Simulation summary

compound; symmetry; theory; result
β-LiUO6As; P-1, #2; DFT-r2SCAN; "mean Bader atomic volume of lithium 3.4 Å^3; mean Bader atomic volume of uranium 15.2 Å^3; mean Bader atomic volume of arsenic 7.7 Å^3; mean Bader atomic volume of oxygen 17.0 Å^3"
Ga3In4AuBa2; P-4m2, #115; DFT-r2SCAN; "mean Bader atomic volume of barium 28.1 Å^3; mean Bader atomic volume of gold 28.7 Å^3; mean Bader atomic volume of indium 26.2 Å^3; mean Bader atomic volume of gallium 24.4 Å^3"
TaHgRbBr6; P-31c, #163; r2SCAN+rVV10; "mean Bader atomic volume of rubidium 31.9 Å^3; mean Bader atomic volume of mercury 41.8 Å^3; mean Bader atomic volume of tantalum 12.2 Å^3; mean Bader atomic volume of bromine 38.2 Å^3"
Zr4VRu5; P4/mmm; DFT-r2SCAN; "mean Bader atomic volume of zirconium 12.8 Å^3; mean Bader atomic volume of vanadium 10.5 Å^3; mean Bader atomic volume of ruthenium 20.8 Å^3"